Simulation summary

* Ho2Ni17C3 (R-3m): PBE cell volume V (hexagonal axes) 768.2 Å³, number of atoms in the cell 66
* SrRh2Ge2 (I4/mmm): r2SCAN cell volume V (Z = 2) 191.0 Å³
* EuGa2 (Imma): r2SCAN cell volume V (12 atoms) 262.4 Å³, volume per atom 21.87 Å³
* epsilon-FeSi (P2_13): PBEsol cell volume V (8 atoms) 86.52 Å³, volume per atom 10.81 Å³
* Ti5TaC3 (C2/m): r2SCAN cell volume V 477.7 Å³, number of atoms in the cell 36
* Mg2Y6N (Fm-3m): PBEsol+D3(BJ) cell volume V (Z = 4) 890.3 Å³
* Pt4Ag4Ga (R-3m): revTPSS cell volume V (hexagonal axes) 878.6 Å³, number of atoms in the cell 54, volume per atom 16.27 Å³
* Sr3Ca2O5 (C2/m): LDA cell volume V 299.7 Å³, number of formula units Z 2, volume per atom 14.99 Å³